Calculated properties

PET-OMAD-S (machine-learned potential) gives CaZnP [C2/m] a unit cell volume of 246.5 Å³ and a number of formula units Z of 4.